Computed values

r2SCAN+U+rVV10 predicts that Co(BF4)2 (space group C2/c) has a maximum phonon frequency of 1338 cm⁻¹, an ωLO,max at Γ of 1338 cm⁻¹, a mean phonon frequency of 452 cm⁻¹, a ΘD from the first moment of the phonon DOS of 866 K, a largest phonon band gap of 166 cm⁻¹ and a zero-point vibrational energy (ZPVE) of 84.0 meV per atom.

r2SCAN+U gives Mn4CrF10 (space group R-3m) a max. atomic-sphere spin moment ms of 4.35 Bohr magnetons.